CaAuSb (P63/mmc); r2SCAN+rVV10; bulk modulus K: 62 GPa